K<sub>2</sub>Ge<sub>2</sub>Si<sub>2</sub>O<sub>7</sub> (P-3m1) was studied in r2SCAN, where its cell volume (13 atoms) equals 192.0 Å³. W<sub>2</sub>IrRh<sub>5</sub> (Amm2) was studied in PET-OMat-S (machine-learned potential), where its cell volume equals 230.1 Å³ and its number of formula units Z equals 2. Hf2ZrGeO8 (Amm2) was studied in SevenNet-0 (machine-learned potential), where its cell volume equals 273.4 Å³, its number of formula units Z equals 2 and its volume per atom equals 11.39 Å³. Within MACE-MPA-0 (machine-learned potential), TaV<sub>2</sub>CN<sub>2</sub> (P3m1) is found to have a cell volume (6 atoms) of 58.41 Å³ and a volume per atom of 9.735 Å³. MnNi<sub>2</sub> (Immm) was studied in SevenNet-l3i5 (machine-learned potential) (remark: not the ground state), where its cell volume (Z = 2) equals 66.66 Å³. BaSrZnMoO6 (F-43m) was studied in LDA+U, where its cell volume (40 atoms) equals 494.6 Å³. Zr<sub>2</sub>CN (Pmma) was studied in PBEsol, where its cell volume equals 97.94 Å³ and its number of formula units Z equals 2. CdBe<sub>4</sub>S<sub>2</sub>Se<sub>3</sub> (Imm2) was studied in PET-OMat-S (machine-learned potential), where its cell volume equals 363.5 Å³ and its number of formula units Z equals 2.